First-principles data

r2SCAN predicts that the Mg-Fe-Al compound Mg2Fe3Al in R-3m has a maximum atomic magnetic moment μ_max of 2.69 Bohr magnetons, a magnetization of 0.00 T, a magnitude of the spin polarisation P at the Fermi energy of 0.00 % and a FM stabilisation energy against the most favourable competing order of -47 meV per magnetic atom.

r2SCAN with HSE06 band edges predicts that a platinum-on-barium antisite in barium platinum zirconium oxide (Ba2PtZrO6) in Fm-3m (in the growth that favours it most) has a formation energy at the VBM for charge state +1 of 2.37 eV and a formation energy at the VBM for charge state 0 of 3.23 eV.

r2SCAN on a learned potential's paths predicts that migration of the boron vacancy in niobium boride (Nb2B3) in Cmcm (path: the easiest) has a migration barrier of 1.43 eV.

r2SCAN predicts that TiIrZnAl in F-43m (at 300 K) has a frequency below which phonons contribute 50% of κL of 75 cm⁻¹ and a frequency below which phonons contribute 90% of κL of 152 cm⁻¹.

r2SCAN gives Be3Ta on amorphous HfO2 (remark: a learned potential made the glass; this method failed a lab check: effective work function on HfO₂) an effective work function of 3.610 eV.

r2SCAN predicts that bixbyite lutetium oxide has a net magnetization of 0.00 Bohr magnetons per atom.

PBEsol gives barium strontium zinc fluoride (BaSr3Zn3F14) in P31m a formation energy referenced to the P-62m phases of Sr4Zn3F14 and Ba4Zn3F14 of 12.17 meV atom⁻¹.

r2SCAN gives tantalum manganese boride (Ta3MnB7) in Cmcm a ΔEf of -0.64 eV/atom.

r2SCAN predicts that lithium cadmium borate in P-1 (at 600 K) has a frequency below which phonons contribute 50% of κL of 52 cm⁻¹ and a frequency below which phonons contribute 90% of κL of 154 cm⁻¹.

r2SCAN with HSE06 band edges predicts that lithium on the cadmium site in Al4CdAs4Se in R3m (remark: further charges may be stable) has a zero-phonon energy for electron capture at a centre of charge 0 of 1.86 eV, a relaxation energy for electron capture in charge state 0 of 0.50 eV, a ⟨ħω⟩ (e⁻ capture, initial q = 0) of 28 meV, a S (Huang–Rhys, lower bound) for e⁻ capture at q = 0 of 17.7, a classical NMP barrier (e⁻ capture, initial charge state 0) of 0.93 eV and a vertical emission energy for radiative electron capture by the 0 state of 1.37 eV.

r2SCAN predicts that radium calcium lead oxide (Ra3CaPb2O6) in P-3m1 has a conduction-band density-of-states effective mass of 1.0 m_e, a Nc at 300 K of 2.5e+19 per cm³, an energy separation to the next conduction band of 1.74 eV, an effective hole mass of 2.5 m_e, an effective hole mass for density of states calculations of 3.9 m_e and a 300 K effective density of valence-band states NV of 1.9e+20 per cm³.

r2SCAN+rVV10 gives the (310) surface of CdTl2GeTe4 in I-42m a surface energy σ of 0.38 J/m2.

r2SCAN predicts that the Ta-Ni-Pd compound TaNi2Pd in I4/mmm has a Ta 5d partial density of states at the Fermi level per eV per Ta atom of 0.50, a Ni 3d partial density of states at the Fermi level per eV per Ni atom of 0.22 and a Pd 4d partial density of states at the Fermi level per eV per Pd atom of 0.16.

r2SCAN gives Mg on Ga's site next to Zn on Ga's site in zinc-blende GaAs in F-43m an energy of the lowest-lying structure found with net charge -2 and pair distance 5.67 Å, referenced to the closest pair of -0.10 eV.

r2SCAN gives potassium on the sodium site in cesium sodium lithium arsenide (Cs2NaLi3As2) in Pm (1 in 4) a substitution energy of 0.42 eV.

r2SCAN+rVV10 gives Tc2KO2F9 in P2/c an energy above the convex hull of 0.0 meV atom⁻¹, an atomization energy per atom of 4.37 eV/atom and a volumetric mass density of 3.86 g/cm^3.

r2SCAN predicts that BiSc3B4O12 in R32 has a volumetric mass density of 4.37 g/cm^3, a decomposition energy ΔEd (compound minus competing phases) of 0 meV atom⁻¹ and an atomization energy per atom of 6.61 eV/atom.

r2SCAN predicts that yttrium rhodium arsenide (Y2RhAs) in Amm2 has a bulk modulus B0 of 99 GPa.

HSE06 gives fluorine on the selenium site in Sn2TeSe6 in C2/m (site 4i at 0.17 0 0.09) (remark: further charges may be stable) a (0/+) level relative to the valence band maximum of 0.59 eV and a (0/+) level's depth below the conduction band minimum of 0.00 eV.

PBEsol predicts that Zn4Ca2S5Te in P3 has a mh* (harmonic average over directions) of 0.586 m_e.

HSE06 + SOC predicts that RuAsP in Pmn21 has a thermoelectric power of the undoped crystal parallel to the a axis at 600 K of -158 uV/K, a thermoelectric power of the undoped crystal parallel to the a axis at 900 K of -161 uV/K, an intrinsic b-axis thermopower at 600 K of 608 uV/K, an intrinsic b-axis thermopower at 900 K of 444 uV/K, a Seebeck tensor component Scc at 600 K without doping of -12 uV/K and a Seebeck tensor component Scc at 900 K without doping of -42 uV/K.

MACE-MPA-0+D3(BJ) (machine-learned potential) predicts that cadmium magnesium telluride (Cd2Mg5Te7) in R3m has a volume per atom of 33.5 Å³ per atom.

LDA gives the Ag-Au-Sn compound AgAu4Sn in F-43m a ΔEf of 0.07 eV/atom.

r2SCAN gives the Y-Sc-Ni-Pt compound YScNiPt in F-43m a real part of the dielectric constant at a wavelength of 633 nm of -3.6 and an optical dielectric constant (imaginary part, 633 nm) of 9.6.

r2SCAN+rVV10 gives cesium copper chromium sulfide (Cs2CuCrS4) in C2/c an occupation n_5p per Cs atom of 6.0, an occupied Cs 5p band centre relative to the VBM of -8.44 eV, an occupation n_3d per Cu atom of 9.5, an occupied Cu 3d band centre relative to the VBM of -2.97 eV, an occupation n_3d per Cr atom of 5.0 and an occupied Cr 3d band centre relative to the VBM of -3.13 eV.

r2SCAN+rVV10 gives C9H13Cl2NO2 in P21 an electron effective mass me* along the b direction of 2.5 m_e and a me* along a of 7.0 m_e.

r2SCAN+rVV10 gives barium silver arsenide (BaAgAs) in P63/mmc a volumetric mass density of 6.49 g/cm^3, a decomposition energy ΔEd (compound minus competing phases) of -78 meV atom⁻¹ and an atomization energy per atom of 3.77 eV/atom.

r2SCAN gives the Mg-Pd-Ga compound Mg4PdGa3 in Pmm2 a reflectance at a wavelength of 450 nm of 69 %, a reflectance at a wavelength of 550 nm of 71 %, a reflectance at a wavelength of 633 nm of 75 % and a reflectance at a wavelength of 650 nm of 75 %.

mBEEF predicts that MoSn3S6Se2 in P3m1 has a density of states within about 0.4 eV of the Fermi energy of 0.204 states/eV per atom.

r2SCAN gives silver cobalt sulfide (AgCoS2) in R3m a principal EFG component Vzz at the Ag site of -11.6 ×10²¹ V/m², an EFG asymmetry parameter η at the Ag site of 0.00, a principal EFG component Vzz at the Co site of 2.82 ×10²¹ V/m², an EFG asymmetry parameter η at the Co site of 0.00, an abs(CQ) for Co of 28.6 MHz and a frequency of the uppermost Co NQR line of 6.13 MHz.

r2SCAN gives the Sc-Ir-In compound Sc3Ir4In in R-3m a ΔEf of -0.93 eV/atom.

r2SCAN gives the Sr-Bi compound Sr4Bi3 in I-43d a superconducting gap parameter Δ of 0.046 meV, a λL of 130 nm, a coherence length ξ of 710 nm, an electronic heat capacity coefficient renormalised by electron-phonon coupling of 21 mJ/(K² mol of formula units), a total DOS at the Fermi level (both spins) of 0.86 per eV per atom and a ħΩ_p of 1.8 eV.